crystal & symmetry & method & remark & result \\
\hline
TiW$_{2}$C$_{3}$ & P6$_{3}$/mmc & r2SCAN & - & total magnetic moment 0.00 μB/formula unit \\
Zr$_{3}$O$_{5}$(O$_{2}$) & P2$_{1}$/m & r2SCAN+rVV10 & - & total spin moment 0.00 μB/formula unit \\
BiMnO$_{3}$ (bismuth manganese trioxide) & P4mm & LDA & - & net magnetic moment 3.94 μB per formula unit \\
LaMnCu & Imma & AM05 & not the ground state & total spin moment 2.82 μB per formula unit \\
brookite titanium(IV) oxide & - & HSE06 & - & net moment 0.00 μB/formula unit \\
KCaBiCl$_{6}$ & P2$_{1}$ & HSE06 & - & total magnetic moment 0.00 μB/formula unit \\
FeB-type hafnium monoboride & Pnma & r2SCAN & - & net magnetic moment 0.00 μB per formula unit \\
Sb$_{3}$AsO$_{6}$ & P2$_{1}$ & r2SCAN+rVV10 & - & magnetic moment per formula unit 0.00 μB \\
tetragonal Mg2NdSi2 & P4/mmm & PBEsol+U+SOC & other calculations of this phase find no net moment & magnetic moment 3.15 μB per formula unit \\
CrPtS$_{2}$ & R$\bar{3}$m & PBEsol & another spin order may be lower & net magnetic moment 0.60 μB/formula unit \\
Ba$_{26}$HfCO$_{26}$ & Fm$\bar{3}$m & r2SCAN0 & - & total spin moment per formula unit 0.00 μB \\
RhTe6Br3 & R-3c & PBE & - & net moment per formula unit 0.00 μB \\
Sr$_{2}$CoRuO$_{6}$ & P1 & r2SCAN & - & net moment per formula unit 0.00 μB \\
Th(NO$_{3}$)$_{2}$(OH)$_{2}$·2H$_{2}$O & C2/c & HSE06 & - & total spin moment 0.00 μB per formula unit \\
BeGeN$_{2}$ & Pna2$_{1}$ & r2SCAN+rVV10 & - & magnetic moment 0.00 μB/formula unit \\
Mn2Cd2SSe3 & R3m & r2SCAN & not the ground state & net moment per formula unit 10.0 μB \\
MnCo & R$\bar{3}$m & r2SCAN & the magnetic order is undecided & net moment per formula unit 0.00 μB \\
TaC$_{2}$O$_{6}$ & Imma & r2SCAN+rVV10 & - & total magnetic moment per formula unit 0.00 μB \\
RbBSe$_{3}$ & P2$_{1}$/c & r2SCAN+rVV10 & - & magnetic moment 0.00 μB/formula unit \\
Sr$_{3}$CoFeO$_{5}$ & Cm & r2SCAN+U & - & total spin moment 0.00 μB/formula unit \\
Co4RuGa & C2/m & r2SCAN & - & total magnetic moment per formula unit 8.80 μB \\
UNCl & P4/nmm & PBEsol & other calculations of this phase find no net moment & magnetic moment 2.00 μB/formula unit \\
Zr$_{6}$Au$_{2}$O & I4/mmm & PBE & - & total magnetic moment 0.00 μB per formula unit \\
Li$_{2}$SiO$_{3}$ (dilithium metasilicate) & Cmc2$_{1}$ & PBE & - & magnetic moment per formula unit 0.00 μB \\
Cs$_{2}$RbIrCl$_{6}$ & Fm$\bar{3}$m & r2SCAN+rVV10 & - & total spin moment 0.00 μB/formula unit \\
K$_{4}$MnZnTe$_{4}$ & I222 & BLYP & another spin order may be lower & total magnetization per formula unit 5.0 μ_B \\
InGeS$_{3}$ & P$\bar{3}$1m & r2SCAN+rVV10 & - & magnetic moment per formula unit 0.00 μB \\
SrReF$_{6}$ & R$\bar{3}$ & vdW-DF & other calculations of this phase find no net moment & total spin moment 3.00 μB/formula unit \\
Rb$_{2}$NiCl$_{5}$ & I4mm & HISS & - & magnetic moment 1.00 μB/formula unit \\
SnVSe$_{2}$Te$_{2}$ & P3m1 & LDA+SOC & another spin order may be lower & total spin moment 0.73 μB per formula unit \\
UNi$_{2}$Si$_{2}$ & P4/nmm & PBEsol & other calculations of this phase find no net moment & total magnetic moment 1.55 μB per formula unit \\
LiY$_{2}$Ru & P4/mbm & SCAN & - & magnetic moment per formula unit 0.00 μB \\